{"formula": "Li3Ni3Sn2", "sg": "R3m", "xc": "r²SCAN", "Ni 3d PDOS at EF (states/eV/Ni atom)": 0.66, "Sn 5s PDOS at EF (states/eV/Sn atom)": 0.038, "Sn 5p PDOS at EF (states/eV/Sn atom)": 0.47}
{"formula": "SrMg2RuGa", "sg": "P4/mmm", "xc": "r²SCAN", "Sr 4d PDOS at EF (states/eV/Sr atom)": 0.35, "Ru 4d PDOS at EF (states/eV/Ru atom)": 0.32, "Ga 4s PDOS at EF (states/eV/Ga atom)": 0.011, "Ga 4p PDOS at EF (states/eV/Ga atom)": 0.49}
{"formula": "La4IrZn", "sg": "F-43m", "xc": "r²SCAN", "La 5d PDOS at EF (states/eV/La atom)": 0.76, "La 4f PDOS at EF (states/eV/La atom)": 0.075, "Ir 5d PDOS at EF (states/eV/Ir atom)": 0.19, "Zn 3d PDOS at EF (states/eV/Zn atom)": 0.006}
{"formula": "LaPdGa", "sg": "P-62m", "xc": "r²SCAN", "La 5d PDOS at EF (states/eV/La atom)": 0.79, "La 4f PDOS at EF (states/eV/La atom)": 0.13, "Pd 4d PDOS at EF (states/eV/Pd atom)": 0.23, "Ga 4s PDOS at EF (states/eV/Ga atom)": 0.044, "Ga 4p PDOS at EF (states/eV/Ga atom)": 0.79}
{"formula": "Y2FeCo2", "sg": "Immm", "xc": "r²SCAN", "Y 4d PDOS at EF (states/eV/Y atom)": 0.64, "Fe 3d PDOS at EF (states/eV/Fe atom)": 0.52, "Co 3d PDOS at EF (states/eV/Co atom)": 0.47}
{"formula": "TaV2Mo2", "sg": "R-3m", "xc": "r²SCAN", "Ta 5d PDOS at EF (states/eV/Ta atom)": 0.46, "V 3d PDOS at EF (states/eV/V atom)": 1.02, "Mo 4d PDOS at EF (states/eV/Mo atom)": 0.35}
{"formula": "Hf6CrIn2", "sg": "P-62m", "xc": "r²SCAN", "Hf 5d PDOS at EF (states/eV/Hf atom)": 0.91, "Cr 3d PDOS at EF (states/eV/Cr atom)": 0.46, "In 5s PDOS at EF (states/eV/In atom)": 0.016, "In 5p PDOS at EF (states/eV/In atom)": 0.26}
{"formula": "Hf4Au2CN", "sg": "P-3m1", "xc": "r²SCAN", "Hf 5d PDOS at EF (states/eV/Hf atom)": 0.78, "Au 5d PDOS at EF (states/eV/Au atom)": 0.11, "C 2p PDOS at EF (states/eV/C atom)": 0.16, "N 2p PDOS at EF (states/eV/N atom)": 0.089}
{"formula": "Sc4Ni2PdIn", "sg": "R-3m", "xc": "r²SCAN", "Sc 3d PDOS at EF (states/eV/Sc atom)": 0.57, "Ni 3d PDOS at EF (states/eV/Ni atom)": 0.43, "Pd 4d PDOS at EF (states/eV/Pd atom)": 0.17, "In 5s PDOS at EF (states/eV/In atom)": 0.024, "In 5p PDOS at EF (states/eV/In atom)": 0.23}
{"formula": "PdIn5", "sg": "Pmma", "xc": "r²SCAN", "Pd 4d PDOS at EF (states/eV/Pd atom)": 0.19, "In 5s PDOS at EF (states/eV/In atom)": 0.12, "In 5p PDOS at EF (states/eV/In atom)": 0.24}
{"formula": "La2Pt3Sn5", "sg": "Cmc2_1", "xc": "r²SCAN", "La 5d PDOS at EF (states/eV/La atom)": 0.27, "La 4f PDOS at EF (states/eV/La atom)": 0.072, "Pt 5d PDOS at EF (states/eV/Pt atom)": 0.12, "Sn 5s PDOS at EF (states/eV/Sn atom)": 0.061, "Sn 5p PDOS at EF (states/eV/Sn atom)": 0.16}
{"formula": "LaY3Al4", "sg": "P4/mmm", "xc": "r²SCAN", "La 5d PDOS at EF (states/eV/La atom)": 0.39, "La 4f PDOS at EF (states/eV/La atom)": 0.077, "Y 4d PDOS at EF (states/eV/Y atom)": 0.37, "Al 3p PDOS at EF (states/eV/Al atom)": 0.15}
{"formula": "HfTiCAs", "sg": "P-3m1", "xc": "r²SCAN", "Hf 5d PDOS at EF (states/eV/Hf atom)": 0.69, "Ti 3d PDOS at EF (states/eV/Ti atom)": 1.18, "C 2p PDOS at EF (states/eV/C atom)": 0.11, "As 4s PDOS at EF (states/eV/As atom)": 0.011, "As 4p PDOS at EF (states/eV/As atom)": 0.33}
{"formula": "WPd3", "sg": "Pmmn", "xc": "r²SCAN", "W 5d PDOS at EF (states/eV/W atom)": 1.26, "Pd 4d PDOS at EF (states/eV/Pd atom)": 0.28}
{"formula": "Sc3Ni2PdSn3", "sg": "P-62m", "xc": "r²SCAN", "Sc 3d PDOS at EF (states/eV/Sc atom)": 0.38, "Ni 3d PDOS at EF (states/eV/Ni atom)": 0.31, "Pd 4d PDOS at EF (states/eV/Pd atom)": 0.13, "Sn 5s PDOS at EF (states/eV/Sn atom)": 0.036, "Sn 5p PDOS at EF (states/eV/Sn atom)": 0.19}
{"formula": "Mg4Pd2Ga5", "sg": "P2/m", "xc": "r²SCAN", "Pd 4d PDOS at EF (states/eV/Pd atom)": 0.15, "Ga 4s PDOS at EF (states/eV/Ga atom)": 0.088, "Ga 4p PDOS at EF (states/eV/Ga atom)": 0.41}